First-principles data

Experiment gives FeBiO3 (R3c) a density of 8.37 g/cm³. According to r2SCAN, rhombohedral FeBiO3 (R3c, no. 161) has a theoretical density of 8.34 g cm⁻³, a ΔE vs. competing phases of 8 meV atom⁻¹ and a cohesive energy of 4.57 eV/atom.
At the r2SCAN level, Ir6Y2B (Fm-3m, no. 225) (+1% biaxial strain parallel to (001)) shows a theoretical density of 15.97 g cm⁻³, an average nearest-neighbor distance of 2.299 Å, a shortest B–X distance (X in the first shell) of 2.112 Å, a first-shell B bond distance (max.) of 2.138 Å and a lattice strain Δd/d_0 of the (001) planes of -0.866 %.
At the r2SCAN+rVV10 level, LiAgF2 (R-3m) shows a theoretical density of 5.47 g cm⁻³, a ΔE vs. competing phases of 35 meV atom⁻¹ and a cohesive energy of 3.79 eV/atom.
According to r2SCAN, Lu2Pt2O7 (Fd-3m) has a theoretical density of 11.05 g cm⁻³, a ΔE vs. competing phases of -129 meV atom⁻¹ and a cohesive energy of 5.85 eV/atom.
At the r2SCAN level, GaNbGe (Cmcm, no. 63) shows a theoretical density of 7.99 g cm⁻³, a ΔE vs. competing phases of 12 meV atom⁻¹, a cohesive energy of 4.73 eV/atom and a DOS at the Fermi level of 0.24 per eV per atom.
According to r2SCAN, Re2NaK3O9 (P6_3/mmc, no. 194) has a theoretical density of 4.89 g cm⁻³.
According to r2SCAN, Sn3AgNi4Ca2 (P-4m2, no. 115) has a theoretical density of 6.699 g cm⁻³, an average nearest-neighbor distance of 2.669 Å, a unit-cell parameter a of 4.366 Å, a length of lattice vector c of 10.13 Å and an average Sn-site bond length (first coordination sphere) of 2.524 Å.
At the r2SCAN level, ordered Cs0.5Rb0.5Br0.75I0.25 (Cmmm, no. 65) shows a theoretical density of 3.487 g cm⁻³, an average nearest-neighbor distance of 3.586 Å, a unit-cell parameter a of 10.24 Å, a lattice parameter b of 14.62 Å, a length of lattice vector c of 5.112 Å and a mean bond length at the Rb site for 6-fold coordination of 3.631 Å.
As measured, La5Si3 (I4/mcm) has a density of 5.828 g/cm³ (X-ray). At the r2SCAN level, La5Si3 (P63/mcm) shows a theoretical density of 5.36 g cm⁻³, a ΔE vs. competing phases of 31 meV atom⁻¹, a cohesive energy of 4.85 eV/atom and a DOS at the Fermi level of 0.69 per eV per atom.
At the r2SCAN level, PbSi3 (P-4m2, no. 115) shows a theoretical density of 4.981 g cm⁻³, an average nearest-neighbor distance of 2.458 Å, a unit-cell parameter a of 4.068 Å, a length of lattice vector c of 5.871 Å and a mean bond length between the Pb site and its 4 nearest neighbours of 2.622 Å.
At the r2SCAN level, RuZr2Ge2 (P4/mbm, no. 127) shows a theoretical density of 8.151 g cm⁻³, an average nearest-neighbor distance of 2.590 Å, a unit-cell parameter a of 6.474 Å, a length of lattice vector c of 4.168 Å and a mean bond length between the Zr site and its 15 nearest neighbours of 3.097 Å.
According to r2SCAN+rVV10, CaSbSe2F (P4/nmm) has a theoretical density of 5.02 g cm⁻³.